formula; space group; functional; remark; computed absorption onset energy minus bandgap [eV]; direct absorption edge (α = 10 μm⁻¹) [eV]; 589 nm absorption coefficient due to k-conserving transitions [per μm]; theoretical maximum power conversion efficiency of a 0.5 μm thick solar cell from direct absorption [%]
ScY2Tl3Te6; C2/m; r2SCAN+rVV10 shifted to the HSE06 gap; -; 1.20; 2.51; 1.2; 8.4
Bi2GdO4Cl; P4/mmm; r2SCAN shifted to the HSE06 gap; -; 0.83; 4.77; 0.00; 2.2
UH2Br2; C2/m; r2SCAN+rVV10 shifted to the HSE06 gap; -; 0.10; 2.74; 0.00; 8.2
TaZrN3; Pnma; r2SCAN shifted to the HSE06 gap; -; 0.16; 1.23; 19; 11.4
IrRh3Na4S8; R-3m; r2SCAN shifted to the HSE06 gap; -; 0.06; 2.29; 2.5; 22.4
NpAcSrN4; I4mm; r2SCAN shifted to the HSE06 gap; -; 0.12; 2.26; 6.6; 26.8
MnHgSe2; P3m1; r2SCAN+rVV10 shifted to the HSE06 gap; -; 0.45; 0.74; 47; 0.1
TcRb2I2Cl4; I4/mmm; r2SCAN+rVV10 shifted to the HSE06 gap; -; 0.17; 2.78; 0.00; 8.0
IrTl2I2Br4; C2/m; r2SCAN+rVV10 shifted to the HSE06 gap; -; 0.12; 0.98; 8.2; 23.8
AuRbC2; P4/mmm; r2SCAN shifted to the HSE06 gap + spin-orbit coupling; -; 0.27; 3.08; 0.00; 6.0
SnLiCsAs2; C2/m; r2SCAN+rVV10 shifted to the HSE06 gap; -; 0.09; 2.45; 5.8; 21.6
K2LaSbTe4; P2/m; r2SCAN+rVV10 shifted to the HSE06 gap; -; 0.34; 2.31; 1.6; 18.8
NbZnF6; C2/m; r2SCAN shifted to the HSE06 gap; -; 0.06; 7.84; 0.00; 4.3
KAmSiS4; P21; r2SCAN+rVV10 shifted to the HSE06 gap; -; 0.03; 2.40; 0.00; 19.0
ordered CsCdAs0.5P0.5; P4mm; r2SCAN+rVV10 shifted to the HSE06 gap; -; 0.63; 2.60; 6.5; 16.8
AlScMgS4; Imma; r2SCAN shifted to the HSE06 gap; -; 0.75; 3.68; 0.098; 10.1
scheelite-type terbium chromate(V); -; r2SCAN+U shifted to the HSE06 gap; 4f levels left out; 0.45; 2.67; 0.00; 6.2
Pr2GeBr2; P-3m1; r2SCAN+rVV10 shifted to the HSE06 gap; 4f levels left out; 0.28; 0.79; 32; 10.0
AcUS4; C2/c; r2SCAN+rVV10 shifted to the HSE06 gap; -; 0.12; 3.10; 0.00; 10.4
Cr3TlS5; C2/m; r2SCAN shifted to the HSE06 gap; -; 0.74; 2.59; 0.10; 10.9
Fe2H2Br7; P1; r2SCAN+U+rVV10 shifted to the HSE06 gap; -; 0.13; 3.08; 0.00; 11.7
CoCaTe2O8; Cmmm; r2SCAN+U shifted to the HSE06 gap; -; 0.67; 3.51; 0.00; 7.9
USc3K3S8; R-3m; r2SCAN+rVV10 shifted to the HSE06 gap; -; 0.02; 4.31; 0.00; 13.1
ZrS2Br2; P-1; r2SCAN+rVV10 shifted to the HSE06 gap; -; 0.09; 3.70; 0.00; 13.7